Calculated properties

Formula & Symmetry & Case & Theory & Frequency below which heat is carried (50%) [cm-1] & Frequency below which heat is carried (90%) [cm-1] \\
\hline
tetragonal Ag1 Al1 Cd2 O4 & No. 121 & temp. 300 K & r2SCAN meta-GGA & 65 & 269 \\